DFT results

When ZrPt3 deposited on AlGaN2(0001) is calculated with DFT (r2SCAN), the interfacial energy is 1.35 J/m^2. When Er3Si5 deposited on Si(111), with B segregated at the interface is calculated with DFT (r2SCAN), the interfacial energy is 0.51 J/m^2. When ZrB2 deposited on BAs(001) is calculated with DFT (r2SCAN), the interfacial energy is 1.32 J/m^2. When V3Rh deposited on 3C-SiC(001) is calculated with DFT (r2SCAN), the interfacial energy is 1.87 J/m^2. We ran DFT (r2SCAN) on ScNi2 deposited on α-Ga2O3(0001) and found that its interfacial energy is -3.10 J/m^2. When GdB6 deposited on Ge(001) is calculated with DFT (r2SCAN), the interfacial energy is 0.82 J/m^2. We ran DFT (r2SCAN) on HfSi deposited on Si(110), with P segregated at the interface and found that its interfacial energy is 1.26 J/m^2. We ran DFT (r2SCAN) on TiSi deposited on CdSe(10-10) and found that its interfacial energy is 0.80 J/m^2.